DFT results

crystal, symmetry, functional, remark, net magnetic moment [μB per formula unit]
scheelite-type ScVO4, I41/a, r2SCAN+rVV10, -, 0.00
Sr4Ti4O11, P4/mmm, r²SCAN, -, 0.00
BaHfO9Si3, P321, r²SCAN, -, 0.00
WMnO4, Cmmm, HSE, another spin order may be lower, 4.71
Ti3Ni2In3, P-62m, GGA-PBEsol, -, 0.35
BeZnAl2As2Te2, P-421m, r²SCAN, -, 0.00
CrS3Sb, P3m1, rev-vdW-DF2, another spin order may be lower, 3.00
EuI2, Pnma, r2SCAN+rVV10, -, 7.00
B2FeMn, Amm2, r²SCAN, -, 4.42
rutile CrO2, -, revPBE+D3, -, 2.00
MgO5V2, Cmcm, TASK, other calculations of this phase find no net moment, 2.0
Si2Ti3, P6322, r²SCAN, the magnetic order is undecided, 0.07